DFT results

Al$_{3}$N$_{2}$P (space group P3m1, #156) by LDA -> average DOS within approximately ±0.4 eV of the Fermi level 0.056 states/eV per atom